DFT (r2SCAN) predicts that the sodium barium ytterbium nitride Na3BaYbN (P3m1) has a volume of the unit cell (6 atoms) of 190.1 Å³. DFT (r2SCAN) gives the cesium rhodium lead hydride CsRhPbH6 (P3m1) a cell volume V of 141.0 Å³ and a number of formula units Z of 1.